r²SCAN gives rhombohedral MnTi$_{3}$S$_{6}$ (No. 148) a slope of ln(magnetic moment) vs. ln(volume) of 1.84 and a K of 53.9 GPa.
r²SCAN predicts that cubic NaLuPd$_{6}$O$_{8}$ (No. 200) has an average volume of sodium atoms by Bader partitioning of 8.0 Å3, an average volume of lutetium atoms by Bader partitioning of 11.3 Å3, an average volume of palladium atoms by Bader partitioning of 14.5 Å3 and an average volume of oxygen atoms by Bader partitioning of 10.4 Å3.